Computed values

Pb₂NbSnO₆ (P4/mmm, no. 123) was studied in SevenNet-l3i5 (machine-learned potential), where its volume of the conventional unit cell (10 atoms) equals 140.3 Å³.
beta-Al2TiO5 (Cmcm) was studied in DFT-r2SCAN, where its volume of the conventional unit cell equals 324.8 Å³, its number of formula units Z equals 4 and its volume per atom equals 10.15 Å³.
lithium indium oxide (I4₁/amd, no. 141) was studied in DFT-PBE, where its volume of the conventional unit cell equals 182.2 Å³, its number of formula units Z equals 4 and its volume per atom equals 11.39 Å³.
Within DFT (LDA), zirconium ditelluride (Pa-3, no. 205) is found to have a volume of the conventional unit cell of 347.8 Å³, a number of formula units Z of 4 and a volume per atom of 28.99 Å³.